Computed values

Compound  Symmetry  Theory  Result
MgIrGe2  Cmcm  r2SCAN meta-GGA  interband ε_2 averaged over 800–2500 nm 25
TbHg  Pm-3m  r2SCAN meta-GGA  average net Bader charge per Tb atom 1.53 e; average net Bader charge per Hg atom -1.53 e